Task: estimate the r²SCAN result for SrAuGa$_3$ (space group Cmcm).
Answer: interband ε2 (0.5 eV) 37, interband ε2 (0.75 eV) 45, interband ε2 (1 eV) 39, interband ε2 (1.25 eV) 29, interband ε2 (1.5 eV) 23 and interband ε2 (2 eV) 15